LuNi5 (P6/mmm); DFT-r2SCAN; mean Bader basin volume (Lu) 13.7 Å³; mean Bader basin volume (Ni) 12.8 Å³
K2Pu2S6V (C2/m); r2SCAN+rVV10; mean Bader basin volume (K) 21.6 Å³; mean Bader basin volume (Pu) 19.1 Å³; mean Bader basin volume (V) 10.7 Å³; mean Bader basin volume (S) 31.1 Å³
Ag2CuNpO6 (C2/m); r2SCAN+U; mean Bader basin volume (Ag) 17.1 Å³; mean Bader basin volume (Cu) 10.8 Å³; mean Bader basin volume (Np) 13.3 Å³; mean Bader basin volume (O) 12.3 Å³
Al2InY2 (Cmmm); DFT-r2SCAN; mean Bader basin volume (Y) 17.7 Å³; mean Bader basin volume (In) 33.4 Å³; mean Bader basin volume (Al) 23.4 Å³